Computed values

formula & symmetry & functional & remark & result \\
\hline
Zn2CdHgS3Se & Amm2 & Stillinger-Weber (force field) & - & volume of the conventional unit cell (16 atoms) 369.0 Å³ \\
rhombohedral MgSn(BO$_{3}$)$_{2}$ & R$\bar{3}$ & HSE06+D3 & - & volume of the conventional unit cell (hexagonal axes, 30 atoms) 281.7 Å³ \\
orthorhombic InAsO$_{4}$ & Cmmm & LDA & - & volume of the conventional unit cell 131.6 Å³; number of formula units Z 2 \\
monoclinic Nb$_{5}$W & C2/m & optPBE-vdW & - & volume of the conventional unit cell 213.4 Å³; number of formula units Z 2 \\
rhombohedral Pb$_{3}$Zn$_{2}$SeTe$_{4}$ & R3m & HSE06 & - & volume of the conventional unit cell (hexagonal axes, 30 atoms) 1116 Å³ \\
orthorhombic Ba$_{3}$Mn$_{2}$O$_{5}$ & Immm & HISS & not the ground state & volume of the conventional unit cell 324.1 Å³; number of formula units Z 2 \\
K3ClBr2 & P-3m1 & PBEsol & - & volume of the conventional unit cell 201.4 Å³; number of atoms in the cell 6 \\
tetragonal Sc$_{2}$Zr$_{2}$BiSb & I4mm & r²SCAN+rVV10 & - & volume of the conventional unit cell 280.4 Å³; number of atoms in the cell 12 \\
VIr2Ni2 & C2/m & r²SCAN+rVV10 & - & volume of the conventional unit cell (10 atoms) 123.8 Å³ \\
triclinic MgHg$_{3}$As$_{16}$ & P$\bar{1}$ & r2SCAN & - & volume of the conventional unit cell 504.6 Å³; number of formula units Z 1 \\
rhombohedral CoZn$_{5}$ & R32 & HISS & - & volume of the conventional unit cell (hexagonal axes, 18 atoms) 235.3 Å³; volume per atom 13.07 Å³ \\
tetragonal CaCu$_{2}$F$_{8}$ & I422 & r2SCAN & - & volume of the conventional unit cell 290.0 Å³; number of atoms in the cell 22 \\